Computed values

monoclinic Bi₄FeAl₇O₁₈ (P2) by r2SCAN+U -> cell volume (Z = 1) 365.7 Å³
monoclinic Zn₃V₂O₈ (C2/m) by r2SCAN+U -> cell volume V (Z = 2) 285.0 Å³
Ca2RhLiN (P4/mmm) by DFT-r2SCAN -> cell volume V (5 atoms) 97.02 Å³, volume per atom 19.40 Å³
tetragonal Mg₃As₂ (P4̄m2) by BEEF-vdW -> unit cell volume 123.4 Å³, number of atoms in the cell 5